DFT results

Task: estimate the optB86b-vdW result for TaC in #194.
Answer: volume of the conventional unit cell 52.37 Å³ and number of atoms in the cell 4